DFT results

According to r²SCAN, Ti₂MnNi₃Sb₃ [#38] has a volume of the unit cell (Z = 2) of 292.7 Å³.

At the LDA level, zinc-blende GaN [#216] shows a volume of the unit cell (8 atoms) of 92.04 Å³.

At the r²SCAN level, Gd(OH)S [#11] shows a volume of the unit cell (8 atoms) of 128.9 Å³.

At the HSE12 level, Rb₂CdF₄ [#139] shows a volume of the unit cell (14 atoms) of 274.3 Å³.

At the r²SCAN+rVV10 level, BaMgF4 [Cmc21] shows a volume of the unit cell (24 atoms) of 340.3 Å³ and a volume per atom of 14.18 Å³.

According to PET-OMat-S (machine-learned potential), Ga₃Al₂P₂As₃ [#160] has a volume of the unit cell (hexagonal axes) of 675.9 Å³, a number of atoms in the cell of 30 and a volume per atom of 22.53 Å³.

According to HISS, Ti₂WRuN₄ [#187] has a volume of the unit cell of 77.44 Å³, a number of formula units Z of 1 and a volume per atom of 9.680 Å³.

According to HISS, Zr₆PtPd [#200] has a volume of the unit cell (8 atoms) of 162.1 Å³.

According to r²SCAN, hexagonal InGaO₃ [#194] has a volume of the unit cell of 115.0 Å³, a number of formula units Z of 2 and a volume per atom of 11.50 Å³.

At the MS-PBEl level, Mg₂LaAs₂ [#164] shows a volume of the unit cell (Z = 1) of 121.5 Å³.

According to OFR2, PtAgCuAl [#47] has a volume of the unit cell (4 atoms) of 56.83 Å³.

At the r²SCAN level, Y₂Rh₅AgB₂ [#127] shows a volume of the unit cell (20 atoms) of 292.0 Å³ and a volume per atom of 14.60 Å³.

At the MS2 level, Ti₆In₂O [#225] shows a volume of the unit cell of 571.7 Å³ and a number of atoms in the cell of 36.

At the PBE level, LaLuY₂O₆ [#156] shows a volume of the unit cell (10 atoms) of 141.9 Å³ and a volume per atom of 14.19 Å³.

At the PET-MAD-S 1.6 (machine-learned potential) level, GaAlN2 [P3m1] shows a volume of the unit cell (4 atoms) of 43.62 Å³ and a volume per atom of 10.90 Å³.

According to PET-MAD-S 1.6 (machine-learned potential), YScIn₂N₄ [#25] has a volume of the unit cell of 102.1 Å³ and a number of formula units Z of 1.

According to PET-OMat-S (machine-learned potential), CoNiGe [#189] has a volume of the unit cell (Z = 3) of 106.7 Å³.

At the r²SCAN level, Zr₂CoAl₃ [#194] shows a volume of the unit cell of 199.3 Å³, a number of atoms in the cell of 12 and a volume per atom of 16.61 Å³.

According to r²SCAN-L, Sr₂AgZn [#225] has a volume of the unit cell of 475.7 Å³ and a number of atoms in the cell of 16.

At the r²SCAN level, antiperovskite Fe3SnN [Pm-3m] shows a volume of the unit cell of 59.95 Å³ and a number of formula units Z of 1.

According to r²SCAN, Cd₅HgS₄Te₂ [#1] has a volume of the unit cell (12 atoms) of 341.2 Å³ and a volume per atom of 28.44 Å³.

According to r²SCAN, Mg₂Cd₃ZnO₆ [#5] has a volume of the unit cell of 406.9 Å³ and a number of atoms in the cell of 24.

At the CHGNet 0.3.0 (machine-learned potential) level, L10 NiPt [P4/mmm] shows a volume of the unit cell (Z = 1) of 26.68 Å³.

At the PBE level, Hf3MoW2N6 [P3] shows a volume of the unit cell of 140.0 Å³ and a number of atoms in the cell of 12.

According to MACE-MPA-0 (machine-learned potential), Ti3Cr2C2N3 [R3m] has a volume of the unit cell (hexagonal axes) of 280.0 Å³ and a number of formula units Z of 3.

According to PBEsol, Ga₂Al₃O₈ [#12] has a volume of the unit cell of 254.0 Å³, a number of atoms in the cell of 26 and a volume per atom of 9.768 Å³.

According to r²SCAN+rVV10, Rb2Cr3Te2S2 [Fmm2] has a volume of the unit cell (36 atoms) of 996.1 Å³.

According to r²SCAN, La₂NSeF [#12] has a volume of the unit cell of 440.8 Å³ and a number of atoms in the cell of 20.

At the SevenNet-0 (machine-learned potential) level, Sc₂InGaN₄ [#123] shows a volume of the unit cell of 92.34 Å³ and a number of formula units Z of 1.

At the PET-MAD-S 1.6 (machine-learned potential) level, WN [#194] shows a volume of the unit cell (Z = 2) of 40.10 Å³.

According to r²SCAN, K3Nb3O6(BO3)2 [P31m] has a volume of the unit cell (20 atoms) of 265.2 Å³ and a volume per atom of 13.26 Å³.

At the r²SCAN level, TaNbC [#62] shows a volume of the unit cell (12 atoms) of 167.3 Å³.